Calculated properties

MgGeN2 (space group P3m1, no. 156); PBEsol+D3; cell volume (4 atoms): 48.28 Å³
In4GaN5 (space group Cmc21); r²SCAN; unit cell volume: 585.2 Å³; number of atoms in the cell: 40
Ta4P4TeSe3 (space group C2); SG4; unit cell volume: 417.2 Å³; number of formula units Z: 2
Ni3Tl2K2Cl10 (space group C2/m, no. 12); r²SCAN+U; cell volume V (Z = 2): 848.0 Å³
zinc blende SiGe; r²SCAN; cell volume: 171.6 Å³; number of formula units Z: 4
Ir3Si (space group I4/mcm, no. 140); PET-OMAD-S (machine-learned potential); unit-cell volume: 217.3 Å³; number of atoms in the cell: 16; volume per atom: 13.58 Å³
InCl (space group R3, no. 146); r²SCAN+rVV10; unit cell volume (hexagonal axes, Z = 12): 678.0 Å³
Ba2SrIrO6 (space group Fm-3m); GAM; cell volume V: 655.4 Å³; number of atoms in the cell: 40
SnPtBa (space group P-6m2, no. 187); GGA-PBE; conventional cell volume: 91.11 Å³; number of atoms in the cell: 3
Cs2SiPo3 (space group C2/m, no. 12); r²SCAN+rVV10; unit cell volume (Z = 4): 1089 Å³; volume per atom: 45.37 Å³
In3B3N4As2 (space group Amm2, no. 38); r²SCAN+D3(BJ); cell volume (24 atoms): 395.8 Å³
ferrite (Fe); optB86b-vdW; unit cell volume: 22.08 Å³; number of atoms in the cell: 2; volume per atom: 11.04 Å³
Mg2Cu2S3Se (space group P3m1); GGA-PBE; conventional cell volume: 173.9 Å³; number of formula units Z: 1; volume per atom: 21.74 Å³
NiTaP (space group Pnma, no. 62); GGA-PBEsol; volume of the conventional unit cell (Z = 4): 151.2 Å³
Pu3CeBr8 (space group C2/m, no. 12); r²SCAN+rVV10; cell volume: 789.1 Å³; number of atoms in the cell: 24; volume per atom: 32.88 Å³
La3FeC3 (space group Cmcm); PET-OMat-S (machine-learned potential); cell volume (28 atoms): 518.0 Å³